Simulation summary

HfCu4ZnAl2 (space group R-3m) by DFT-r2SCAN -> interband contribution to ε2 at 3 eV 13, interband contribution to ε2 at 5 eV 8.5